We ran PET-OMat-S (machine-learned potential) on Hf8Al3Pb (space group P422) and found that its transverse speed of sound in a polycrystal is 2.308 km/s and its elastic Debye temperature is 276.3 K.
When the barium strontium tin telluride BaSrSnTe3 (space group C2/m) is calculated with MACE-MPA-0 (machine-learned potential), the transverse speed of sound in a polycrystal is 1.871 km/s and the elastic Debye temperature is 182.2 K.
We ran PET-MAD-S 1.6 (machine-learned potential) on the strontium thallium gallium phosphide Sr2TlGa3P4 (space group Cm) and found that its transverse speed of sound in a polycrystal is 2.896 km/s and its elastic Debye temperature is 331.5 K.
When Ni4NbTaZr2Ge8 (space group I4mm) is calculated with PET-OMat-S (machine-learned potential), the transverse speed of sound in a polycrystal is 2.846 km/s and the elastic Debye temperature is 377.5 K.
We ran DFT-r2SCAN on the sodium lithium yttrium sulfide NaLi2Y3S6 (space group C2/m) and found that its transverse speed of sound in a polycrystal is 3.137 km/s and its elastic Debye temperature is 373.9 K.
We ran MACE-MPA-0 (machine-learned potential) on intermetallic Pd10ZnHg (space group C2/m) and found that its transverse speed of sound in a polycrystal is 1.888 km/s and its elastic Debye temperature is 252.6 K.
We ran DFT-r2SCAN on GeSi4C5 (space group I-4m2) and found that its transverse speed of sound in a polycrystal is 7.117 km/s and its elastic Debye temperature is 1059 K.
When PbHfGe2O8 (space group Pmmm) is calculated with DFT-PBEsol, the transverse speed of sound in a polycrystal is 3.372 km/s and the elastic Debye temperature is 499.4 K.
When Ga3Cd3Sb3SeS2 (space group Cm) is calculated with MACE-MPA-0 (machine-learned potential), the transverse speed of sound in a polycrystal is 1.949 km/s and the elastic Debye temperature is 212.3 K.
We ran DFT-PBEsol on Zr4As3PTe2Se2 (space group P1) and found that its transverse speed of sound in a polycrystal is 3.162 km/s and its elastic Debye temperature is 379.2 K.
When Al5PAs4 (space group I-4) is calculated with DFT-PBEsol, the transverse speed of sound in a polycrystal is 3.430 km/s and the elastic Debye temperature is 403.5 K.
When RbK3Cl4F4 (space group Amm2) is calculated with HSE03, the transverse speed of sound in a polycrystal is 1.639 km/s and the elastic Debye temperature is 191.2 K.
When Mo2FePt9 (space group P4/mmm) (on the lattice of Cr2FePt9) is calculated with DFT-PBEsol (remark: doubtful), the transverse speed of sound in a polycrystal is 2.524 km/s and the elastic Debye temperature is 346.3 K.
When the niobium molybdenum silicide NbMo4Si (space group Amm2) is calculated with PET-OMat-S (machine-learned potential), the transverse speed of sound in a polycrystal is 2.321 km/s and the elastic Debye temperature is 312.8 K.
When TiHf2GeO8 (space group Cmmm) is calculated with SG4, the transverse speed of sound in a polycrystal is 3.838 km/s and the elastic Debye temperature is 571.1 K.
When Nb6CN2 (space group P-31m) is calculated with DFT-HSE06, the transverse speed of sound in a polycrystal is 4.013 km/s and the elastic Debye temperature is 561.3 K.
When Ca6Mg3Ag2Au (space group Cmmm) is calculated with PET-OMAD-S (machine-learned potential), the transverse speed of sound in a polycrystal is 2.103 km/s and the elastic Debye temperature is 233.6 K.